* Nb₄Cr₂Si₅ in No. 72: DFT-r2SCAN magnetic moment 0.00 μB/formula unit
* EuPtAl₂ in No. 63: DFT-HSE06 (remark: other calculations of this phase find no net moment) total magnetic moment per formula unit 7.22 μB
* Sc₂Ni₃Si in No. 194: DFT-r2SCAN total spin moment 0.00 μB per formula unit
* Cs₃TaSnP₄ in No. 35: DFT-r2SCAN magnetic moment per formula unit 0.00 μB
* U₂FeP₂ in No. 194: DFT-r2SCAN (remark: the magnetic order is undecided) M_tot per f.u. 0.00 Bohr magnetons
* CrOsO₄ in No. 18: r2SCAN+U magnetic moment per formula unit 0.00 μB
* B2 MnZn in No. 221: SCAN total magnetic moment 0.00 μB per formula unit
* RbKNaBiTe₃ in No. 198: r2SCAN+rVV10 magnetic moment 0.00 μB per formula unit